{"compound": "amorphous Si₀.₉₅Al₀.₀₅OxNy (N/(N+O) = 0.44)", "method": "r2SCAN+rVV10", "remark": "a learned potential made the glass", "Cahill-Pohl minimum thermal conductivity at 300 K [W/(m K)]": 1.4, "Cahill-Pohl minimum thermal conductivity at high temperature [W/(m K)]": 1.8, "longitudinal speed of sound [km/s]": 7.93, "transverse speed of sound [km/s]": 4.65}
{"compound": "amorphous Al₀.₇₅Sr₀.₂₅O₁.₃₇₅", "method": "r2SCAN+rVV10", "remark": "a learned potential made the glass", "Cahill-Pohl minimum thermal conductivity at 300 K [W/(m K)]": 1.1, "Cahill-Pohl minimum thermal conductivity at high temperature [W/(m K)]": 1.3, "longitudinal speed of sound [km/s]": 5.96, "transverse speed of sound [km/s]": 3.31}
{"compound": "amorphous Sb₂₈Se₆₂Te₁₀", "method": "r2SCAN+rVV10", "remark": "a learned potential made the glass; its conductivities tend to be high", "Cahill-Pohl minimum thermal conductivity at 300 K [W/(m K)]": 0.25, "Cahill-Pohl minimum thermal conductivity at high temperature [W/(m K)]": 0.26, "longitudinal speed of sound [km/s]": 2.20, "transverse speed of sound [km/s]": 1.17}
{"compound": "amorphous Zr64Ti36 oxide", "method": "r2SCAN+rVV10", "remark": "a learned potential made the glass", "Cahill-Pohl minimum thermal conductivity at 300 K [W/(m K)]": 1.1, "Cahill-Pohl minimum thermal conductivity at high temperature [W/(m K)]": 1.4, "longitudinal speed of sound [km/s]": 6.23, "transverse speed of sound [km/s]": 3.28}
{"compound": "amorphous Al₀.₉₅La₀.₀₅O₁.₅", "method": "r2SCAN+rVV10", "remark": "a learned potential made the glass", "Cahill-Pohl minimum thermal conductivity at 300 K [W/(m K)]": 1.4, "Cahill-Pohl minimum thermal conductivity at high temperature [W/(m K)]": 1.7, "longitudinal speed of sound [km/s]": 7.46, "transverse speed of sound [km/s]": 4.07}